First-principles data

CoMn2S4 (space group C2/m) by r2SCAN → quadrupole coupling size (Mn) 3.69 MHz, highest NQR line (Mn) 1.10 MHz
BaLaCuCoO5 (space group P4mm) by r2SCAN+U → quadrupole coupling size (La) 52.8 MHz, highest NQR line (La) 11.3 MHz, field gradient Vzz (Cu) -11.1 ×10²¹ V/m², field gradient's asymmetry (Cu) 0.00, quadrupole coupling size (Cu) 58.8 MHz, highest NQR line (Cu) 29.4 MHz
C11H8Cl2N2OS (space group P-1) by r2SCAN+rVV10 → quadrupole coupling size (S) 28.1 MHz, highest NQR line (S) 14.6 MHz
La2Ni4CuGa3 (space group P-4m2) by r2SCAN → quadrupole coupling size (Cu) 7.75 MHz, highest NQR line (Cu) 3.87 MHz
Mg(OH)F (space group Pnma) by r2SCAN → quadrupole coupling size (O) 7.71 MHz, highest NQR line (O) 2.31 MHz, field gradient Vzz (H) 4.38 ×10²¹ V/m², field gradient's asymmetry (H) 0.00, quadrupole coupling size (H) 0.303 MHz, highest NQR line (H) 0.227 MHz
Zr4ZnAlC2 (space group P-6m2) by r2SCAN → quadrupole coupling size (Al) 18.7 MHz, highest NQR line (Al) 5.62 MHz, field gradient Vzz (C) 0.20 ×10²¹ V/m², field gradient's asymmetry (C) 0.00
In2ZrI4Cl2 (space group C2/m) by r2SCAN+rVV10 → quadrupole coupling size (Zr) 48.6 MHz, highest NQR line (Zr) 14.6 MHz, field gradient Vzz (I) -14.9 ×10²¹ V/m², field gradient's asymmetry (I) 0.80, quadrupole coupling size (I) 248 MHz, highest NQR line (I) 67.8 MHz
SrLa2Ni2 (space group P4/mbm) by r2SCAN → quadrupole coupling size (La) 48.6 MHz, highest NQR line (La) 10.4 MHz, field gradient Vzz (Ni) -4.75 ×10²¹ V/m², field gradient's asymmetry (Ni) 0.10, quadrupole coupling size (Ni) 18.6 MHz, highest NQR line (Ni) 9.33 MHz